First-principles data

## ordered AlP0.2As0.6Sb0.2 [R3m, No. 160]
r2SCAN results
lowest zone-center optical phonon frequency (negative if imaginary): 48.27 cm^-1

## KDyS2 [R-3m, No. 166], Co on the Dy site
r²SCAN+rVV10 with HSE06 band edges results
remark: further charges may be stable; 4f levels left out
(3+/1+) charge transition level above the VBM: 0.03 eV
(3+/1+) charge transition level below the CBM: 3.19 eV
(1+/0) charge transition level above the VBM: 0.68 eV
(1+/0) charge transition level below the CBM: 2.54 eV
(0/1−) charge transition level above the VBM: 1.09 eV
(0/1−) charge transition level below the CBM: 2.13 eV

## potassium phosphide [P63/mmc, No. 194]
r²SCAN + SOC results
valence-band spin-splitting energy: 0.00 meV
valence-band spin-splitting constant: 0.00 eV Å
SOC-induced conduction-band spin splitting: 0.00 meV
spin-splitting coefficient α_CB: 0.00 eV Å

## Ag2PbSiSe2Te2 [C2, No. 5]
rSCAN results
calculated band gap: 1.01 eV

## InAu2Al2P5 [C2221]
PBEsol results
density of electronic states g(E) within roughly 0.4 eV on either side of the Fermi level: 0.394 states/eV per atom

## MnPdSi [Pnma, No. 62]
r2SCAN results
mean atomic volume: 14.1 Å³ per atom

## Lu2Sn4O7 [P21, No. 4]
an independent-particle absorption spectrum (r²SCAN, shifted to HSE06's gap) results
calculated blueshift of the optical absorption onset from the electronic band gap: 0.08 eV
589 nm birefringence: 0.089
RI at 589 nm: 2.53

## tetragonal AlInAs2(100) [zincblende (110)] on top of cubic GaSb(110)
r²SCAN+rVV10 results
reversible work per unit area to separate the interface into two free surfaces: 1.56 J m-2
shortest interatomic distance across the interface: 2.47 Å
interface dipole barrier: 0.09 eV

## Sc3GaO6 [Cmc21, No. 36], at 600 K
r2SCAN results
lattice contribution to the thermal conductivity along a within one grain of size 100 nm: 2.6 W m-1 K-1
grain-interior phonon thermal conductivity parallel to b at 100 nm grain size: 2.0 W m-1 K-1
intragranular κ_lat along the c axis (grain size 100 nm): 2.8 W m-1 K-1

## Ni5AsTe2, P substituting for As in a sheet, 1 in 4
LDA results
substitution energy E_sub: -0.66 eV

## C36H26N8 [P-1, No. 2]
r²SCAN+rVV10 results
energy separation between the two highest valence bands: 0.40 eV

## monolayer WSe2 on Ti(11-20)
r²SCAN+rVV10 results
remark: the sheet didn't stay whole
work per unit area to rigidly separate the interface: 1.85 J m-2
interlayer distance: 2.31 Å
WF of the contact: 3.28 eV
ΔE_vac on adding the sheet: 0.852 eV

## GaCr3HfSe8 [R3m, No. 160]
r2SCAN results
hole effective mass in the ab plane: 2.0 m0
m_h* along c: 2.4 m0

## TiIrRhGa [I-4m2, No. 119]
OFR2 results
density of electronic states g(E) within roughly 0.2 eV on either side of the Fermi level: 0.266 states/eV per atom
⟨v_F⟩: 6.658 10⁵ m/s

## SbB3O6 [C2, No. 5]
r2SCAN results
conduction band edge slope dE_c/dT at 300 K with fixed lattice parameters: -0.57 meV/K
ZPR_c at fixed lattice constants: -270 meV
conduction band edge shift at 300 K (fixed lattice): -383 meV

## Cu2FeSiS4 [I-42m, No. 121]
SevenNet-l3i5 (machine-learned potential) results
remark: not the ground state
lowest zone-center optical phonon frequency (negative if imaginary): 77.56 cm^-1